Computed values

* orthorhombic Ba₃Sb₂As₂ in Fdd2, no. 43: Meep, on r2SCAN with the gap of HSE06 extinction ratio of the wire-grid polariser at a wavelength of 365 nm 20.8 dB, 365 nm transmittance as a wire-grid polarizer 69 %